Simulation summary

orthorhombic H5InNb [Imma, no. 74] by PBEsol+DMFT => γ 10.374 mJ/(mol K²)
trigonal HfP2Pd2 [P-3m1, no. 164], (11-20) slab, 3.9 Å thick layer by PBEsol+DMFT => γ 5.790 mJ/(mol K²)
orthorhombic CrN [Pnma, no. 62] by PBEsol+DMFT => γ 4.100 mJ/(mol K²)
tetragonal AuPdSn4 [I-4m2, no. 119] by PBEsol+DMFT => γ 6.114 mJ/(mol K²)
hexagonal Co [P6/mmm, no. 191], (0001) slab, 10.4 Å thick layer by PBEsol+DMFT => γ 17.00 mJ/(mol K²)
monoclinic CoPtSe4 [C2/m, no. 12] by PBEsol+DMFT => γ 5.712 mJ/(mol K²)
monoclinic Ni2Se3Te [C2/m, no. 12] by PBEsol+DMFT => γ 7.962 mJ/(mol K²)
tetragonal BFeY [P4/nmm, no. 129] by PBEsol+DMFT (remark: doubtful: the result may owe much to the strain of another method's geometry) => γ 17.610 mJ/(mol K²)